Calculated properties

[MACE-MPA-0 (machine-learned potential)] PdZn2 (Fm-3m), at the lattice parameters of PdAl2 (remark: without LO-TO splitting): highest Γ-point phonon frequency = 173 cm^-1
[r²SCAN] Cd3SiO5 (P4/nmm) (remark: without LO-TO splitting): highest Γ-point phonon frequency = 952 cm^-1
[r2SCAN+rVV10] Rb2ZnBr4 (P21/c) (remark: without LO-TO splitting): highest Γ-point phonon frequency = 233 cm^-1
[r²SCAN] ScZrN2 (P4/mmm), uniaxial strain ∥ [110]: -1.5% (remark: without LO-TO splitting): highest Γ-point phonon frequency = 541 cm^-1
[r2SCAN+rVV10] Ba4Fe2S4I5 (I4/m) (remark: without LO-TO splitting): highest Γ-point phonon frequency = 399 cm^-1
[r2SCAN+U] Ag2MnF6 (P-3) (remark: without LO-TO splitting): highest Γ-point phonon frequency = 573 cm^-1
[r²SCAN] Ba2AgTaO6 (Fm-3m) (remark: without LO-TO splitting): highest Γ-point phonon frequency = 772 cm^-1
[PET-OMAD-S (machine-learned potential)] Cd6S5Se (R3m) (remark: without LO-TO splitting): highest Γ-point phonon frequency = 291 cm^-1
[MACE-MPA-0 (machine-learned potential)] SrCu2Ga2 (P4/nmm) (remark: without LO-TO splitting): highest Γ-point phonon frequency = 175 cm^-1
[SevenNet-0 (machine-learned potential)] TiTaNiGa5 (P4/mmm) (remark: without LO-TO splitting): highest Γ-point phonon frequency = 225 cm^-1
[HSE] CsSrBiBr6 (P312) (remark: without LO-TO splitting): highest Γ-point phonon frequency = 157 cm^-1
[HSE] ScTa3Ag4 (I4mm) (remark: without LO-TO splitting): highest Γ-point phonon frequency = 252 cm^-1
[GGA-PBEsol] M-GdNbO4 (remark: without LO-TO splitting): highest Γ-point phonon frequency = 791 cm^-1
[HSE] Cd3STe2 (Imm2), -2% biaxial strain in the (001) plane (remark: without LO-TO splitting): highest Γ-point phonon frequency = 263 cm^-1
[r²SCAN] Sc2CuO4 (P4/ncc) (remark: not the ground state; without LO-TO splitting): highest Γ-point phonon frequency = 634 cm^-1
[GGA-PBEsol] CoTiN2 (P3m1) (remark: without LO-TO splitting): highest Γ-point phonon frequency = 638 cm^-1
[r²SCAN] ordered Cd0.5Hg0.5Se (I-42d) (remark: without LO-TO splitting): highest Γ-point phonon frequency = 185 cm^-1
[GGA-PBEsol] Rb2PtSe2 (Immm) (remark: without LO-TO splitting): highest Γ-point phonon frequency = 218 cm^-1
[r²SCAN] K2Mg(SO4)2·6H2O (P21/c) (remark: without LO-TO splitting): highest Γ-point phonon frequency = 3504 cm^-1
[PET-OMat-S+D3(BJ) (machine-learned potential)] LiTiRuSb (F-43m) (remark: without LO-TO splitting): highest Γ-point phonon frequency = 422 cm^-1
[GGA-PBEsol] ordered In0.5Al0.5BP2 (Pm) (remark: without LO-TO splitting): highest Γ-point phonon frequency = 717 cm^-1
[SevenNet-0 (machine-learned potential)] Sr4PbO5 (I4) (remark: without LO-TO splitting): highest Γ-point phonon frequency = 363 cm^-1
[r²SCAN] Li8PbO6 (R-3) (remark: without LO-TO splitting): highest Γ-point phonon frequency = 619 cm^-1
[r²SCAN] LuRhH6 (R-3m) (remark: without LO-TO splitting): highest Γ-point phonon frequency = 2089 cm^-1
[r2SCAN+D3(BJ)] ordered Zr0.5Ti0.5SeTe (P3m1) (remark: without LO-TO splitting): highest Γ-point phonon frequency = 284 cm^-1
[r²SCAN] Hf3Ni20B6 (Fm-3m) (remark: without LO-TO splitting): highest Γ-point phonon frequency = 535 cm^-1
[LDA] Zn2SnTe4 (I-4) (remark: without LO-TO splitting): highest Γ-point phonon frequency = 200 cm^-1
[GGA-PBEsol] CaMgCu2P2 (P-3m1) (remark: without LO-TO splitting): highest Γ-point phonon frequency = 319 cm^-1
[LDA] InSbO3 (R3m) (remark: without LO-TO splitting): highest Γ-point phonon frequency = 673 cm^-1
[SevenNet-0 (machine-learned potential)] ordered BeZn0.5Cd0.5S2 (Pc) (remark: without LO-TO splitting): highest Γ-point phonon frequency = 536 cm^-1
[GGA-PBEsol] Hf4AuZnN2 (P-6m2) (remark: without LO-TO splitting): highest Γ-point phonon frequency = 537 cm^-1
[r²SCAN] Mg3MoN4 (C2/m) (remark: without LO-TO splitting): highest Γ-point phonon frequency = 887 cm^-1